Simulation summary

r2SCAN meta-GGA predicts that monoclinic Al1 Ga1 La2 (space group P2_1/m, monoclinic) has a magnetisation of 0.035 T and a spin polarisation at Fermi level of 40 %.
r2SCAN meta-GGA gives Mn4FeCo10Ge5 (space group R-3m) a magnetisation of 1.32 T and a spin polarisation at Fermi level of 89 %.
r2SCAN meta-GGA gives Zr2PdGa (space group Amm2) a magnetisation of 0.057 T and a spin polarisation at Fermi level of 2 %.
r2SCAN meta-GGA gives monoclinic Eu1 O8 Rb1 Se2 (space group C2/m, monoclinic) a magnetisation of 0.31 T.
r²SCAN+U gives monoclinic Co1 Fe1 La1 O6 Sr1 (space group Cm, monoclinic) a magnetisation of 0.61 T.
r²SCAN+U predicts that tetragonal F6 Na2 W1 (space group P4_2/mnm, tetragonal) has a magnetisation of 0.18 T.
r²SCAN+rVV10 predicts that Cs2RhCl6 (space group Fm-3m) has a magnetisation of 0.045 T.
r²SCAN+U predicts that monoclinic F4 Fe3 O2 (space group C2, monoclinic) has a magnetisation of 0.11 T.